MS-PBEl gives CsN2 (I4/mmm, tetragonal) a volume of the unit cell (Z = 2) of 169.4 Å³.
PBEsol gives Ga5AlAs2Sb4 (P3m1, trigonal) a volume of the unit cell of 320.4 Å³, a number of atoms in the cell of 12 and a volume per atom of 26.70 Å³.